{"formula": "cubic HfCr2", "sg": "Fd-3m", "xc": "r²SCAN", "hafnium 5d occupation number per atom": 3.1, "band center ε_5d − EF of occupied Hf states [eV]": -1.63, "chromium 3d occupation number per atom": 5.1, "band center ε_3d − EF of occupied Cr states [eV]": -1.76}
{"formula": "tetragonal Nb5Ga2Ge", "sg": "I4/mcm", "xc": "r²SCAN", "germanium 4s occupation number per atom": 1.2, "band center ε_4s − EF of occupied Ge states [eV]": -9.25, "germanium 4p occupation number per atom": 2.9, "band center ε_4p − EF of occupied Ge states [eV]": -3.24}
{"formula": "tetragonal ZrNi2Ge3", "sg": "I4/mmm", "xc": "r²SCAN", "zirconium 4d occupation number per atom": 3.1, "band center ε_4d − EF of occupied Zr states [eV]": -2.50, "nickel 3d occupation number per atom": 8.9, "band center ε_3d − EF of occupied Ni states [eV]": -2.56, "germanium 4s occupation number per atom": 1.4, "band center ε_4s − EF of occupied Ge states [eV]": -9.49}
{"formula": "orthorhombic MgPt2Al2", "sg": "Pmmn", "xc": "r²SCAN", "platinum 5d occupation number per atom": 9.2, "band center ε_5d − EF of occupied Pt states [eV]": -4.11, "aluminum 3p occupation number per atom": 2.3, "band center ε_3p − EF of occupied Al states [eV]": -3.85}
{"formula": "tetragonal La2Pt4Zn3Ge", "sg": "P-4m2", "xc": "r²SCAN", "zinc 3d occupation number per atom": 10, "band center ε_3d − EF of occupied Zn states [eV]": -7.34, "germanium 4s occupation number per atom": 1.5, "band center ε_4s − EF of occupied Ge states [eV]": -8.98, "germanium 4p occupation number per atom": 3.0, "band center ε_4p − EF of occupied Ge states [eV]": -3.41}
{"formula": "BaV2SiO8", "sg": "P-3", "xc": "r²SCAN", "barium 5p occupation number per atom": 5.9, "barycentre of the filled part of the Ba 5p band referenced to the valence band edge Ev [eV]": -10.23, "vanadium 3d occupation number per atom": 3.0, "barycentre of the filled part of the V 3d band referenced to the valence band edge Ev [eV]": -3.16, "silicon 3p occupation number per atom": 0.8, "barycentre of the filled part of the Si 3p band referenced to the valence band edge Ev [eV]": -5.14}
{"formula": "SbSeF", "sg": "P3m1", "xc": "r2SCAN+rVV10", "fluorine 2p occupation number per atom": 5.6, "barycentre of the filled part of the F 2p band referenced to the valence band edge Ev [eV]": -4.78}
{"formula": "orthorhombic Ba2OBr2", "sg": "Ibam", "xc": "r2SCAN+rVV10", "barium 5p occupation number per atom": 6.0, "barycentre of the filled part of the Ba 5p band referenced to the valence band edge Ev [eV]": -10.91, "oxygen 2p occupation number per atom": 5.5, "barycentre of the filled part of the O 2p band referenced to the valence band edge Ev [eV]": -0.32, "bromine 4p occupation number per atom": 5.8, "barycentre of the filled part of the Br 4p band referenced to the valence band edge Ev [eV]": -2.03}
{"formula": "trigonal Na2RhCuH6", "sg": "P-3m1", "xc": "r²SCAN", "rhodium 4d occupation number per atom": 8.4, "barycentre of the filled part of the Rh 4d band referenced to the valence band edge Ev [eV]": -3.36, "copper 3d occupation number per atom": 9.8, "barycentre of the filled part of the Cu 3d band referenced to the valence band edge Ev [eV]": -1.81, "hydrogen 1s occupation number per atom": 1.3, "barycentre of the filled part of the H 1s band referenced to the valence band edge Ev [eV]": -4.64}
{"formula": "orthorhombic Ca3ZnGa", "sg": "Cmcm", "xc": "r²SCAN", "zinc 3d occupation number per atom": 10, "band center ε_3d − EF of occupied Zn states [eV]": -7.23, "gallium 4s occupation number per atom": 1.7, "band center ε_4s − EF of occupied Ga states [eV]": -5.73, "gallium 4p occupation number per atom": 3.6, "band center ε_4p − EF of occupied Ga states [eV]": -1.17}
{"formula": "orthorhombic Ag3BiTe4", "sg": "Pmn2_1", "xc": "r2SCAN+rVV10", "silver 4d occupation number per atom": 9.8, "band center ε_4d − EF of occupied Ag states [eV]": -4.16, "bismuth 6s occupation number per atom": 1.8, "band center ε_6s − EF of occupied Bi states [eV]": -11.39, "bismuth 6p occupation number per atom": 2.7, "tellurium 5s occupation number per atom": 1.8}
{"formula": "Ba5Au", "sg": "Cm", "xc": "r²SCAN", "barium 5p occupation number per atom": 6.0, "band center ε_5p − EF of occupied Ba states [eV]": -14.66, "gold 5d occupation number per atom": 9.8, "band center ε_5d − EF of occupied Au states [eV]": -4.63}
{"formula": "orthorhombic LiAgSe", "sg": "Pmn2_1", "xc": "r²SCAN", "silver 4d occupation number per atom": 9.9, "barycentre of the filled part of the Ag 4d band referenced to the valence band edge Ev [eV]": -3.85, "selenium 4p occupation number per atom": 5.2, "barycentre of the filled part of the Se 4p band referenced to the valence band edge Ev [eV]": -2.80}
{"formula": "rhombohedral K4Y3SbSe8", "sg": "R-3m", "xc": "r2SCAN+rVV10", "selenium 4p occupation number per atom": 4.9, "barycentre of the filled part of the Se 4p band referenced to the valence band edge Ev [eV]": -1.88}
{"formula": "Ce2CdN2Te2", "sg": "P42/nmc", "xc": "r²SCAN", "cerium 5d occupation number per atom": 1.8, "barycentre of the filled part of the Ce 5d band referenced to the valence band edge Ev [eV]": -3.02, "cerium 4f occupation number per atom": 1.0, "barycentre of the filled part of the Ce 4f band referenced to the valence band edge Ev [eV]": -1.55, "cadmium 4d occupation number per atom": 10, "barycentre of the filled part of the Cd 4d band referenced to the valence band edge Ev [eV]": -8.78}
{"formula": "orthorhombic La2Ga5Al3", "sg": "Ibam", "xc": "r²SCAN", "lanthanum 5d occupation number per atom": 2.1, "band center ε_5d − EF of occupied La states [eV]": -2.88, "lanthanum 4f occupation number per atom": 0.2, "band center ε_4f − EF of occupied La states [eV]": -1.49, "gallium 4s occupation number per atom": 1.0, "band center ε_4s − EF of occupied Ga states [eV]": -6.98}
{"formula": "cubic Mg13In16", "sg": "I-43m", "xc": "r²SCAN", "indium 5s occupation number per atom": 1.4, "band center ε_5s − EF of occupied In states [eV]": -5.29, "indium 5p occupation number per atom": 2.5, "band center ε_5p − EF of occupied In states [eV]": -3.24}
{"formula": "triclinic C16H26O2S2", "sg": "P-1", "xc": "r2SCAN+rVV10", "sulfur 3p occupation number per atom": 2.8, "barycentre of the filled part of the S 3p band referenced to the valence band edge Ev [eV]": -4.34}
{"formula": "tetragonal Pd12CuGa3", "sg": "P4/mmm", "xc": "r²SCAN", "palladium 4d occupation number per atom": 9.3, "band center ε_4d − EF of occupied Pd states [eV]": -2.73, "copper 3d occupation number per atom": 9.7, "band center ε_3d − EF of occupied Cu states [eV]": -2.35, "gallium 4s occupation number per atom": 1.2, "band center ε_4s − EF of occupied Ga states [eV]": -6.67}
{"formula": "tetragonal TaCo5Ga4", "sg": "P4/mmm", "xc": "r²SCAN", "gallium 4p occupation number per atom": 2.4, "band center ε_4p − EF of occupied Ga states [eV]": -4.53}
{"formula": "trigonal PbCu2SiS4", "sg": "P3_221", "xc": "r²SCAN", "sulfur 3p occupation number per atom": 4.8, "barycentre of the filled part of the S 3p band referenced to the valence band edge Ev [eV]": -3.90}
{"formula": "orthorhombic Ti12MoSn3", "sg": "Pmmm", "xc": "r²SCAN", "titanium 3d occupation number per atom": 2.9, "band center ε_3d − EF of occupied Ti states [eV]": -1.26, "molybdenum 4d occupation number per atom": 5.5, "band center ε_4d − EF of occupied Mo states [eV]": -1.72, "tin 5s occupation number per atom": 1.4, "band center ε_5s − EF of occupied Sn states [eV]": -8.32}
{"formula": "triclinic C12H16GaNO5W", "sg": "P-1", "xc": "r2SCAN+rVV10", "nitrogen 2p occupation number per atom": 3.4, "barycentre of the filled part of the N 2p band referenced to the valence band edge Ev [eV]": -5.32, "hydrogen 1s occupation number per atom": 0.8, "barycentre of the filled part of the H 1s band referenced to the valence band edge Ev [eV]": -4.51, "gallium 4s occupation number per atom": 0.9, "barycentre of the filled part of the Ga 4s band referenced to the valence band edge Ev [eV]": -6.07}
{"formula": "monoclinic Li4Co3Mn(PO4)4", "sg": "Pm", "xc": "r2SCAN+U", "cobalt 3d occupation number per atom": 7.2, "barycentre of the filled part of the Co 3d band referenced to the valence band edge Ev [eV]": -3.06, "manganese 3d occupation number per atom": 5.2, "barycentre of the filled part of the Mn 3d band referenced to the valence band edge Ev [eV]": -2.15, "phosphorus 3p occupation number per atom": 1.1, "barycentre of the filled part of the P 3p band referenced to the valence band edge Ev [eV]": -6.57}
{"formula": "orthorhombic BaPbGeO4", "sg": "P2_12_12_1", "xc": "r²SCAN", "germanium 4s occupation number per atom": 0.5, "barycentre of the filled part of the Ge 4s band referenced to the valence band edge Ev [eV]": -6.33, "germanium 4p occupation number per atom": 1.0, "barycentre of the filled part of the Ge 4p band referenced to the valence band edge Ev [eV]": -3.42, "oxygen 2p occupation number per atom": 5.1, "barycentre of the filled part of the O 2p band referenced to the valence band edge Ev [eV]": -1.84}
{"formula": "FrPaBr6", "sg": "R-3m", "xc": "r2SCAN+rVV10", "protactinium 6d occupation number per atom": 2.6, "protactinium 5f occupation number per atom": 1.6, "barycentre of the filled part of the Pa 5f band referenced to the valence band edge Ev [eV]": -1.05, "bromine 4p occupation number per atom": 5.2, "barycentre of the filled part of the Br 4p band referenced to the valence band edge Ev [eV]": -1.42}
{"formula": "Pd4Pt7In", "sg": "P-1", "xc": "r²SCAN", "indium 5p occupation number per atom": 2.1, "band center ε_5p − EF of occupied In states [eV]": -4.64}
{"formula": "monoclinic Au4In3Sn3", "sg": "Cm", "xc": "r²SCAN", "tin 5s occupation number per atom": 1.6, "band center ε_5s − EF of occupied Sn states [eV]": -7.00, "tin 5p occupation number per atom": 2.6, "band center ε_5p − EF of occupied Sn states [eV]": -3.42}
{"formula": "monoclinic C10H15NO2S", "sg": "P2_1", "xc": "r2SCAN+rVV10", "nitrogen 2p occupation number per atom": 3.8, "barycentre of the filled part of the N 2p band referenced to the valence band edge Ev [eV]": -2.88, "sulfur 3p occupation number per atom": 1.7, "barycentre of the filled part of the S 3p band referenced to the valence band edge Ev [eV]": -6.27}
{"formula": "tetragonal BaPdCuSn2", "sg": "I-4m2", "xc": "r²SCAN", "tin 5s occupation number per atom": 1.6, "band center ε_5s − EF of occupied Sn states [eV]": -7.33, "tin 5p occupation number per atom": 3.2, "band center ε_5p − EF of occupied Sn states [eV]": -2.42}
{"formula": "rhombohedral LaCo2Zn", "sg": "R3m", "xc": "r²SCAN", "lanthanum 5d occupation number per atom": 2.4, "band center ε_5d − EF of occupied La states [eV]": -2.10, "lanthanum 4f occupation number per atom": 0.2, "band center ε_4f − EF of occupied La states [eV]": -1.60, "cobalt 3d occupation number per atom": 7.8, "band center ε_3d − EF of occupied Co states [eV]": -2.45}
{"formula": "tetragonal Ba4SnBi", "sg": "I4_1/amd", "xc": "r²SCAN", "barium 5p occupation number per atom": 6.0, "band center ε_5p − EF of occupied Ba states [eV]": -14.77, "tin 5s occupation number per atom": 1.7, "band center ε_5s − EF of occupied Sn states [eV]": -6.66, "tin 5p occupation number per atom": 4.4, "band center ε_5p − EF of occupied Sn states [eV]": -1.25}